The V_Zn-Al_Zn complex in ZnSe (zinc monoselenide) was studied in hybrid DFT (HSE06) (remark: the host may rearrange around Al_Zn–v_Zn(+1); shallow levels aren't counted), where its max. stable charge state equals 1 e.
Al2S3 (dialuminum trisulfide) in No. 167 was studied in DFT (r2SCAN), where its zz component of the Al electric-field-gradient tensor in its principal axis system equals 0.25 ×10²¹ V/m², its ηQ(Al) equals 0.00, its modulus of the aluminum nuclear quadrupole coupling e²Qq/h equals 0.878 MHz, its highest ν_NQR(Al) equals 0.263 MHz, its zz component of the S electric-field-gradient tensor in its principal axis system equals -4.32 ×10²¹ V/m² and its ηQ(S) equals 0.50.
AlPd2Sr in No. 59 was studied in SCAN, where its mean density of states in a window of roughly ±0.4 eV centred on EF equals 0.351 states/eV per atom.
K2Ni3Se4 in Fddd (temperature: 600, doping: 19) was studied in a constant relaxation time in r2SCAN with spin-orbit coupling, where its S (ne = 10¹⁹ cm⁻³, T = 600 K, constant τ) equals -514 μV K⁻¹ and its CRTA Seebeck coefficient α at nh = 10¹⁹ cm⁻³ and T = 600 K equals 510 μV K⁻¹.
A neutral V_N center in cubic tantalum(III) nitride (N-rich) was studied in DFT (r2SCAN) (remark: Another defect let the crystal relax to a form that is 58 meV per atom lower, so the crystal is unstable at 0 K, and these numbers are for the undistorted form), where its formation energy before geometry optimization equals 1.27 eV and its net magnetic moment change Δμ equals 0.0 μB.
TiCr2AlC2 in P63/mmc was studied in PET-OMat-S (machine-learned potential), where its ΔEf equals -0.4 eV per atom.
Within DFT (r2SCAN), Sr2PtAlO6 in P-1 is found to have a mass density of 7.11 g/cm3.
Ru2Sr2As2N in No. 12 was studied in DFT (r2SCAN), where its zz component of the Sr electric-field-gradient tensor in its principal axis system equals 2.41 ×10²¹ V/m², its ηQ(Sr) equals 0.06, its modulus of the strontium nuclear quadrupole coupling e²Qq/h equals 17.8 MHz, its highest ν_NQR(Sr) equals 2.96 MHz, its zz component of the Ru electric-field-gradient tensor in its principal axis system equals 2.36 ×10²¹ V/m² and its ηQ(Ru) equals 0.65.
Within hybrid DFT (HSE06), Mn7Ba24SiO40 in No. 119 is found to have a calculated band gap of 2.8 eV.
Within r2SCAN+rVV10, BiNa2Cs in No. 164 is found to have an electron effective mass for density of states calculations of 0.11 m_0, an effective density of states at the conduction band edge at 300 K of 9.2e+17 per cm³, a ΔE to next CB of 1.72 eV, a hole mass of 1.5 m_0, a density of states effective mass of holes of 2.9 m_0 and a VB effective density of states at 300 K of 1.3e+20 per cm³.
Within r2SCAN shifted to the HSE06 gap, CuScSe2 in C2/m is found to have a refractive index nb at 589 nm of 3.80, a refractive index n at 18° from [100] (λ = 589 nm) of 3.82 and an index of refraction at 589 nm for light polarized 45° from the c-axis of 4.00.
Within DFT-PBEsol, TiLa2SrO6 in No. 148 (on the lattice of SrLa2SnO6) is found to have a CBM effective mass of 1.90 m_0.
Sc2TeSeH2 in No. 187 was studied in DFT-PBEsol, where its min. optical phonon freq. at Γ (imag. as negative) equals 127.8 1/cm.
CuPdCeGe2 in No. 119 was studied in DFT (r2SCAN), where its worst-axis resistivity scaling figure of merit ρ0 × λ equals 20.2 ×10⁻¹⁶ Ω m².
Within r2SCAN+rVV10, NbC2H6SeCl5 in No. 36 is found to have a CBM effective mass of 7.00 m_0.
Within optB88-vdW, ScK2O6Cl in No. 225 is found to have an average volume per atom of 11 Å³/atom.
Within DFT (r2SCAN), Pt6Ba2GeB in No. 166 is found to have a Ba 5d projected DOS at the Fermi level (states/eV per Ba atom) of 0.17, a Pt 5d projected DOS at the Fermi level (states/eV per Pt atom) of 0.18, a Ge 4s projected DOS at the Fermi level (states/eV per Ge atom) of 0.010, a Ge 4p projected DOS at the Fermi level (states/eV per Ge atom) of 0.18 and a B 2p projected DOS at the Fermi level (states/eV per B atom) of 0.21.
Within DD-r2SCANH, a neutral Rb vacancy (next to 4 S and 2 Se) in Rb3TaS2Se2 in Fmm2 (32-atom cell) (remark: doubtful: the run may have ended in a false, metastable or unconverged electronic or spin state) is found to have a calculated widest band gap in the vicinity of the Fermi level of 3.564 eV and a calculated occupied-unoccupied gap of 0.000 eV.
Within DFT-PBEsol, Na2PbCl6 (sodium hexachloroplumbate(IV)) in No. 164 (remark: without LO-TO splitting) is found to have a highest Γ-point phonon frequency of 272 1/cm.
amorphous W80Mo20 was studied in DFT (r2SCAN) (remark: a learned potential made the glass; some cells are partly ordered), where its ρKG(300 K) equals 130 μΩ cm.
Holes in ordered Mg0.25Cd0.75O in No. 65 was studied in r2SCAN with spin–orbit coupling (remark: The undoped crystal's own electrons and holes change the coefficient by 10 μV/K or more up to 10¹⁸ per cm³ at 600 K and up to 10¹⁹ at 900 K, and the second set's often at heavier doping and lower temperature too. Those values, of which some even have their sign reversed, hang on the gap, and on giving electrons and holes the same relaxation time. r2SCAN usually makes a gap too narrow. HSE06 gives these bands a gap of 1.33 eV), where its absolute Seebeck coefficient S(T = 900 K) at doping level N = 1e+18 cm⁻³ equals -87 μV K⁻¹, its absolute Seebeck coefficient S(T = 900 K) at doping level N = 1e+19 cm⁻³ equals 260 μV K⁻¹, its absolute Seebeck coefficient S(T = 900 K) at doping level N = 1e+20 cm⁻³ equals 416 μV K⁻¹ and its absolute Seebeck coefficient S(T = 900 K) at doping level N = 1e+21 cm⁻³ equals 228 μV K⁻¹.
Within DFT (r2SCAN), Ge3Se in Cmcm is found to have a min. optical phonon freq. at Γ (imag. as negative) of 37.87 1/cm.
Ti6Mo5Ni in Cmmm was studied in DFT (r2SCAN), where its average volume per atom equals 15 Å³/atom.
CsNaFe2Br8 in P-1 was studied in r2SCAN+U+rVV10, where its total magnetic moment per atom equals 0.0 Bohr magnetons per atom.
Within DFT (r2SCAN), SrCu2Sn2 in I4/mmm is found to have a density of states at the Fermi energy of 0.31 per eV per atom.
Holes in GaSiTe in R-3m was studied in HSE06 with spin–orbit coupling, where its peak thermoelectric power factor per relaxation time at 300 K equals 3.1 ×10¹⁰ W/(m K² s), its peak thermoelectric power factor per relaxation time at 600 K equals 8.5 ×10¹⁰ W/(m K² s) and its peak thermoelectric power factor per relaxation time at 900 K equals 15 ×10¹⁰ W/(m K² s).
In experiments on PdAl (R-3), the density is 7.75 g/cm³ (rhombohedral, 298 K, X-ray density, X-ray diffraction). PdAl in R-3 was studied in DFT (r2SCAN), where its G-modulus equals 71.7 GPa, its Young modulus equals 188 GPa, its Poisson's ratio equals 0.31, its mass density equals 7.73 g/cm3, its bulk modulus (K) equals 166 GPa and its universal anisotropic index equals 0.43.
AgMgInS3 in Cm was studied in r2SCAN+rVV10, where its total magnetic moment per atom equals 0.0 Bohr magnetons per atom.
Within DFT (r2SCAN), BiZrMg14 in No. 187 is found to have a bare Drude plasma energy of 3.62 eV, a smallest eigenvalue of the unscreened plasma frequency tensor of 2.87 eV, a lowest plasmon energy of 11.57 eV, a −ε1/ε2 at 633 nm of 0.76, a solar absorptance of an opaque sample of 25 % and a visible transmittance T_vis at a film thickness of 10 nm of 16 %.
the junction between InGaAs (In fraction 0.875) and Al0.25Ga0.75As0.0625Sb0.9375 on a (001) InP substrate was studied in HSE06 with spin–orbit coupling, where its conduction band lineup (second layer measured from the first layer) equals 1.08 eV, its valence band lineup (first layer measured from the second layer) equals -0.588 eV, its calculated Eg(first layer) equals 0.369 eV and its calculated Eg(second layer) equals 0.857 eV.
CoZr2N2 in No. 139 was studied in MACE-MPA-0 (machine-learned potential), where its min. optical phonon freq. at Γ (imag. as negative) equals 120.9 1/cm.
Within DFT (r2SCAN), TaCrIr6 in P4/mmm is found to have a ΔEf of -0.5 eV per atom.